Simulation summary

SCAN+rVV10 predicts that InAl₂P₂Sb (Imm2, #44) has a unit cell volume of 292.5 Å³, a number of atoms in the cell of 12 and a volume per atom of 24.37 Å³.
GGA-PBE gives YV3O6 (R3) a cell volume V (hexagonal axes, Z = 3) of 331.1 Å³.
PET-MAD-S 1.6 (machine-learned potential) gives CaAuCu₄ (F-43m, #216) a unit cell volume (Z = 4) of 355.4 Å³.
r²SCAN gives Mg₁₀Pd₉Au₂ (I4/mmm, #139) a unit-cell volume (Z = 2) of 669.9 Å³.
r²SCAN+rVV10 predicts that RbPdPSe₄ (I4/mcm, #140) has a unit cell volume (28 atoms) of 894.3 Å³.
GGA-PBEsol gives PtCuGa4 (P4/mmm) a conventional cell volume of 99.54 Å³ and a number of atoms in the cell of 6.
GGA-PBEsol gives full-Heusler Fe₂TiSi a conventional cell volume (16 atoms) of 178.1 Å³.
r²SCAN+rVV10 predicts that calcite-type AlBO₃ has a unit cell volume (hexagonal axes, Z = 6) of 236.1 Å³.
GGA-PBEsol predicts that half-Heusler ZrNiBi has a cell volume (12 atoms) of 237.9 Å³.
PET-MAD-S 1.6 (machine-learned potential) gives HfCoNiSi₂ (I-4m2, #119) a cell volume V of 131.6 Å³, a number of atoms in the cell of 10 and a volume per atom of 13.16 Å³.
GGA-PBEsol predicts that Ti₅Al₂C₃ MAX phase has a volume of the conventional unit cell (hexagonal axes) of 387.3 Å³ and a number of formula units Z of 3.
MACE-MPA-0 (machine-learned potential) predicts that SrPbSn₂O₆ (Pmm2, #25) has a unit cell volume (Z = 1) of 141.1 Å³.
r²SCAN+rVV10 gives BaCrH₃ (Pm-3m, #221) a unit-cell volume of 66.80 Å³ and a number of atoms in the cell of 5.
r²SCAN+rVV10 predicts that h-BN (P6₃/mmc, #194) has a unit cell volume of 35.32 Å³ and a number of atoms in the cell of 4.
vdW-DF3-opt2 gives Ge₃SeTe₂ (P3m1, #156) a cell volume of 154.7 Å³ and a number of atoms in the cell of 6.
GGA-PBE gives HgCu₂ (P-3m1, #164) a unit-cell volume (3 atoms) of 47.83 Å³.
SevenNet-l3i5 (machine-learned potential) gives AlB₅N₆ (P3m1, #156) a unit cell volume of 80.61 Å³, a number of atoms in the cell of 12 and a volume per atom of 6.717 Å³.
GGA-PBEsol predicts that B2 CuZn has a cell volume (2 atoms) of 24.55 Å³ and a volume per atom of 12.27 Å³.
r²SCAN+rVV10 predicts that Na₂ReO₃ (P6₃/mcm, #193) has a unit-cell volume of 317.0 Å³ and a number of formula units Z of 4.
r²SCAN gives Ca₃Th₅P₄ (R-3m, #166) a unit cell volume (hexagonal axes) of 1134 Å³ and a number of atoms in the cell of 36.
r²SCAN+rVV10 gives Mn2Rh (I4/mmm) a volume of the unit cell (Z = 2) of 83.40 Å³.
r²SCAN predicts that K₂Au₃ (Immm, #71) has a unit-cell volume (Z = 2) of 270.3 Å³.
PET-OMat-S (machine-learned potential) gives SnPb₃STe₃ (Pmm2, #25) a volume of the unit cell (Z = 1) of 267.6 Å³ and a volume per atom of 33.45 Å³.
r²SCANh gives LaGaH₆ (R-3, #148) a unit cell volume (hexagonal axes, 24 atoms) of 231.1 Å³.